Calculated properties

When Ag2HfCl6 (P-31m) is calculated with r²SCAN+rVV10, the unit cell volume is 225.5 Å³, the number of atoms in the cell is 9 and the volume per atom is 25.05 Å³. When AsSc3Te2 (No. 12) is calculated with vdW-DF3-opt2, the unit cell volume is 560.2 Å³ and the number of formula units Z is 4.